r²SCAN+rVV10 run on BaAuSbTe3 [P21/m] finished: energy above the hull (EAH) = 65 meV/atom, energy of cohesion = 3.44 eV per atom, mass density = 7.06 g cm⁻³, heat of formation with spin-orbit effects included = -0.708 eV per atom
r2SCAN meta-GGA run on NaTiGe(PO4)3 [R-3] finished: energy above the hull (EAH) = 2 meV/atom, energy of cohesion = 5.49 eV per atom, mass density = 3.30 g cm⁻³